Calculated properties

C₂₈H₂₈CoN₂O₁₂ (P1̄, triclinic)
functional: r2SCAN+rVV10 shifted to the HSE06 gap
refractive index for 589 nm light polarised at an angle of 21° to the a-axis: 1.57
refractive index at 589 nm for light polarized at 44° to b: 1.86
index of refraction at 589 nm for light polarized 46° from the c-axis: 1.97

CdMnBr₄ (R3̄m, rhombohedral)
functional: r2SCAN+U+rVV10 shifted to the HSE06 gap
ordinary refractive index at 589 nm: 2.03
c-axis refractive index at 589 nm: 1.99

Cs₂HoYSe₄ (P2/m, monoclinic)
functional: r2SCAN+rVV10 shifted to the HSE06 gap
refractive index n for 589 nm light polarised normal to (001): 2.36
refractive index at 589 nm for light polarized along b: 2.45
index of refraction along a at a wavelength of 589 nm: 2.45

BiGaSe₃ (P2₁/m, monoclinic)
functional: r2SCAN shifted to the HSE06 gap+SOC
refractive index at 589 nm for light polarized along b: 3.18
index of refraction at 589 nm for light polarized 13° from the c-axis: 3.20
refractive index for 589 nm light polarised at an angle of 14° to the a-axis: 3.87

Rb₃H₃As₂O₈ (P1, triclinic)
functional: r2SCAN shifted to the HSE06 gap
refractive index for 589 nm light polarised at an angle of 28° to the a-axis: 1.57
index of refraction at 589 nm for light polarized 59° from the c-axis: 1.60
index of refraction at 589 nm for light polarized 35° from the c-axis: 1.63

LaCePt8 (P4/mmm), 1 + 1 superlattice
functional: GGA-PBEsol
remark: doubtful
refractive index n (λ = 589 nm): 3.725

RbNaYF₅ (C2/c, monoclinic)
functional: r2SCAN shifted to the HSE06 gap
index of refraction at 589 nm for light polarized 3° from the c-axis: 1.36
refractive index at 589 nm for light polarized along b: 1.38
n(589 nm) nearly ⊥ bc: 1.38

Bi(HSeO3)(SeO3) (Cmc21)
functional: r2SCAN+rVV10 shifted to the HSE06 gap
index of refraction along a at a wavelength of 589 nm: 1.98
refractive index at 589 nm for light polarized along b: 1.84
c-axis refractive index at 589 nm: 1.89